Rb2CoF4 (I4/mmm) | r²SCAN+U | compression modulus 47 GPa